formula	space group	system	theory	result
MgMnSc2O6	R-3	-	DFT-HSE06	magnitude of the largest Mn magnetic moment within atomic spheres 2.63 Bohr magnetons
Co₂FeF₆	#12	-	r2SCAN+U	slope of E_g versus pressure -30.5 meV/GPa; computed band-gap deformation potential dE_g/d ln V 2.92 eV; volume scaling exponent of the magnetic moment 0.05; bulk modulus 95.7 GPa
C22H3	P-1	carriers: holes	HSE06 with spin-orbit coupling where it matters, averaged at 300 K	⟨m_h*⟩ (HSE06) 0.18 m₀
CdGaAlSSe₃	#1	biaxial ε_∥ = +2%, (001) plane	SevenNet-0 (machine-learned potential)	frequency of the lowest Γ-point optical mode (negative values denote imaginary frequencies) 60.14 cm^-1
Pu4MoO10	R-3m	-	r2SCAN shifted to the HSE06 gap	computed optical absorption onset relative to E_g 0.11 eV; direct optical absorption onset E_onset at 10 μm⁻¹ 1.84 eV; α at 589 nm (direct transitions only) 12 per μm; ideal solar conversion efficiency of a 0.5 micron thick PV cell without phonon-assisted absorption 26.1 %
Ba₃(VO)₂(PO₄)₄	#2	O interstitial (Oᵢ)	DFT-HSE06	transition level ε(2+/+) measured from the VBM 0.35 eV; transition level ε(2+/+) measured down from the CBM 2.87 eV; transition level ε(+/0) measured from the VBM 1.42 eV; transition level ε(+/0) measured down from the CBM 1.80 eV; transition level ε(0/2-) measured from the VBM 2.36 eV; transition level ε(0/2-) measured down from the CBM 0.85 eV
LaAuS₂	#7	substitutional Se impurity at the S site (Se(S)) (next to 2 Au), substituted fraction x = 1/16	DFT-PBEsol	substitution energy 0.4 eV
CrF₃·3H₂O	#160	-	DFT-HSE06	computed band gap E_g 5.7 eV
ZrSeS	P3m1	-	DFT-HSE06	unit-cell parameter a 3.734 angstrom; unit-cell edge length c 6.721 angstrom
Ti₆NbBi	#38	-	DFT-r2SCAN	formation enthalpy -0.1 eV/atom
magnesium dodecaboride (MgB₁₂)	#225	-	r2SCAN shifted to the HSE06 gap	α at 589 nm (direct transitions only) 5.1 per μm; ideal solar conversion efficiency of a 0.5 micron thick PV cell without phonon-assisted absorption 11.0 %
KAgTeF₆	#143	-	DFT-r2SCAN	energy spacing of the two uppermost valence bands 0.12 eV
Ba₄GdPd₃O₁₂	#12	-	DFT-r2SCAN	5d-projected local density of states at the Fermi level per eV per barium atom 0.064; 5d-projected local density of states at the Fermi level per eV per gadolinium atom 0.021; 4f-projected local density of states at the Fermi level per eV per gadolinium atom 0.16; 4d-projected local density of states at the Fermi level per eV per palladium atom 0.79; 2p-projected local density of states at the Fermi level per eV per oxygen atom 0.44
Mg₈Zn	#139	-	DFT-r2SCAN	density of electronic states at ε_F 0.40 per eV per atom
Nb₂Pt₃S₈(100) surface	#55	-	r2SCAN+rVV10	surface formation energy 0.5 J/m2
Ti₂CoNi₂Si₁₀	#166	neutral Si vacancy (V(Si)) (next to 1 Co, 3 Ni and 6 Si), simulation box of 45 atoms	DFT-PBEsol	DOS near E_F (about ±0.4 eV) 0.346 states/eV per atom